DFT results

[r²SCAN] Zr3Ni3Sb4 in I-43d, (310) slab, spin-paired calculation: surface formation energy = 1.40 J m-2
[diffusion Monte Carlo on cohesion (with LDA's fixed nodes, against r2SCAN)] B3 MgSe: DMC correction to E_coh = -0.04 eV/atom
[r²SCAN] Sr3CaRh in C2/m: R at λ = 450 nm = 49 %, R at λ = 550 nm = 47 %, R at λ = 633 nm = 54 %, R at λ = 650 nm = 55 %
[r2SCAN+rVV10] film of Cu3Al(100) on GdGaO3(110): minimum interfacial distance = 1.79 angstrom, interface dipole barrier = 0.68 eV
[r²SCAN] La4Ni3Pt in Pmm2: Pt 5d orbital occupancy per atom = 8.9, occupied Pt 5d band center relative to the Fermi level = -3.64 eV
[r2SCAN+rVV10] film of CsPbF3(100) on Si(111), coincidence cell 3: minimum interfacial distance = 1.68 angstrom
[GGA-PBEsol] Mg2Fe3Ga in R-3m: formation energy from the elements = -0.03 eV/atom
[r²SCAN] Bi2MgTiO6 in P1: theoretical smallest direct gap = 3.14 eV, theoretical energy gap including spin-orbit interaction = 2.44 eV
[r2SCAN+rVV10 with HSE06 band edges] film of GaO2H(100) on KCl(100): valence band offset ΔEv (positive if lower in KCl) = -1.07 eV, conduction band offset ΔEc (positive if lower in KCl) = -2.14 eV
[r²SCAN] Rh5In2As in Pbam: ⟨V_Bader⟩(Rh) = 16.2 Å^3, ⟨V_Bader⟩(In) = 13.8 Å^3, ⟨V_Bader⟩(As) = 13.9 Å^3
[r2SCAN with hybrid band edges] a-Hf0.6La0.4O1.31N0.33 deposited on GaN (remark: a learned potential made the glass): valence-edge offset (hole barrier) = -0.199 eV
[r2SCAN+rVV10 with HSE06 band edges] film of InGaO3(10-12) on RbSmO2(10-11) (remark: 4f levels left out): valence band offset ΔEv (positive if lower in RbSmO2) = -1.25 eV, conduction band offset ΔEc (positive if lower in RbSmO2) = -2.83 eV